crystal, space group, system, functional, result
tetragonal Nb₂MoAl, P4₂/mmc, on the lattice of V2MoAl, HSE06 hybrid DFT, DOS within ~0.2 eV of E_F 0.602 states/eV per atom
orthorhombic germanium monoxide (GeO), Pca2₁, at 300 K, r2SCAN+rVV10, frequency at which the normalised accumulated lattice thermal conductivity for 100 nm crystallites reaches 50% 62 cm-1; frequency at which the normalised accumulated lattice thermal conductivity for 100 nm crystallites reaches 90% 141 cm-1
monoclinic Cd(H₂PO₄)₂·2H₂O, P2₁/c, -, r2SCAN+rVV10, K/μ 2.23; longitudinal elastic wave velocity (v_l) 4.99 km/s; transverse sound velocity 2.64 km/s; Debye sound velocity v_D 2.95 km/s; Debye temperature (Θ_D) 416 K; amorphous limit of the lattice thermal conductivity 1.3 W/m-K
orthorhombic sodium pentasulfide (Na₂S₅), Pnma, -, r2SCAN + SOC, relaxation-time-normalized electrical conductivity of the undoped crystal at 900 K 4.7e-05 ×10¹⁸ per Ω m s